Simulation summary

face-centered cubic Rn | rVV10 (remark: doubtful: two programs disagree under rVV10) | unit-cell volume (4 atoms): 235.3 Å³
LiTbSe₂ (R-3m, rhombohedral) | DFT-r2SCAN | volume of the unit cell (hexagonal axes): 280.1 Å³ | number of atoms in the cell: 12
InGaAl₂Sb₄ (Pmm2, orthorhombic) | DFT-PBE | unit cell volume (8 atoms): 255.0 Å³
SnGeTe2 (Cm) | DFT-PBEsol | volume of the unit cell: 226.7 Å³ | number of atoms in the cell: 8 | volume per atom: 28.33 Å³
Rb₂LiSc₃S₆ (R3m, rhombohedral) | r2SCAN+rVV10 | volume of the conventional unit cell (hexagonal axes, 36 atoms): 810.7 Å³ | volume per atom: 22.52 Å³
Sr₂GaNbO₆ (P4/mmm, tetragonal) | PET-OMat-S (machine-learned potential) | cell volume V (Z = 1): 129.9 Å³
AlAsO4 (Cmcm) | DFT-HSE06 | cell volume V: 253.2 Å³ | number of atoms in the cell: 24
CaScAuSe3 (P21/m) | PET-OMAD-S (machine-learned potential) | cell volume V (12 atoms): 262.1 Å³
orthorhombic HCl | DFT-r2SCAN | conventional cell volume: 158.4 Å³ | number of atoms in the cell: 8
Cs₂NaAlBrF₅ (I4mm, tetragonal) | DFT (LDA) | volume of the unit cell (20 atoms): 375.5 Å³
Pb4Se3Te (R3m) | DFT-r2SCAN | unit cell volume (hexagonal axes): 958.7 Å³ | number of atoms in the cell: 24
Rb₃Au₄ (Cmcm, orthorhombic) | r2SCAN+rVV10 | unit-cell volume: 850.1 Å³ | number of atoms in the cell: 28
Yb₆Cu₂₂Al (Fm-3m, cubic) | DFT-r2SCAN | unit cell volume: 1746 Å³ | number of atoms in the cell: 116
MnFe (Cmmm, orthorhombic) | DFT-PBEsol (remark: doubtful) | unit cell volume (Z = 6): 125.0 Å³
LiCaP (Pnma, orthorhombic) | r2SCANh | unit-cell volume: 228.1 Å³ | number of formula units Z: 4
BaSnV₂O₈ (P-3m1, trigonal) | r2SCAN+rVV10 | cell volume (12 atoms): 193.8 Å³
KNaNpSe₃ (P2₁/m, monoclinic) | r2SCAN+rVV10 | volume of the conventional unit cell (Z = 2): 337.0 Å³
In₂GaAs₃ (I4/mmm, tetragonal) | DFT-HSE06 | cell volume (Z = 2): 259.7 Å³ | volume per atom: 21.64 Å³
Ca₂UMoO₆ (P2₁/c, monoclinic) | r2SCAN+U | unit cell volume (20 atoms): 267.2 Å³
tetragonal perovskite PbTiO₃ | WC | unit-cell volume: 61.83 Å³ | number of formula units Z: 1
BiScO3 (R3c) | vdW-DF-C09 | cell volume V (hexagonal axes): 405.3 Å³ | number of atoms in the cell: 30
CsBrF (I4/mmm, tetragonal) | DFT (LDA) | unit cell volume: 330.9 Å³ | number of atoms in the cell: 12
BaC₂O₄ (I4/mcm, tetragonal) | PBE0 | volume of the unit cell (28 atoms): 394.5 Å³
LaCuS₂ (P2₁/c, monoclinic) | DFT-PBE | unit cell volume: 335.2 Å³ | number of atoms in the cell: 16
Th3Ni3Sn4 (I-43d) | DFT-r2SCAN | cell volume: 900.4 Å³ | number of atoms in the cell: 40 | volume per atom: 22.51 Å³
Ta₂W₂CN₃ (Imm2, orthorhombic) | DFT-r2SCAN | cell volume: 169.6 Å³ | number of atoms in the cell: 16
Cd₂SePo (I-42d, tetragonal) | r2SCAN-L | unit-cell volume (16 atoms): 539.6 Å³
Ir₂Ta (Pnma, orthorhombic) | N12 | volume of the unit cell: 181.6 Å³ | number of atoms in the cell: 12
FeSi-type RuSi (P2₁3, cubic) | WC | unit cell volume: 104.2 Å³ | number of formula units Z: 4 | volume per atom: 13.02 Å³
rutile GeO2 (P42/mnm) | r2SCAN+rVV10 | unit-cell volume (Z = 2): 55.44 Å³
MnFe₂Pt₃ (P2/m, monoclinic) | PET-OMat-S (machine-learned potential) (remark: not the ground state) | cell volume: 85.79 Å³ | number of formula units Z: 1
(HF)(NF3) (P21) | rev-vdW-DF2 | conventional cell volume (Z = 2): 164.3 Å³